Formula; Symmetry; Theory; Calculated spin-orbit-corrected direct band-gap energy [eV]
rhombohedral RaGe7P12; R-3; r2SCAN meta-GGA; 1.40
orthorhombic Cs2PdBi2; Cmcm; r2SCAN+rVV10; 0.82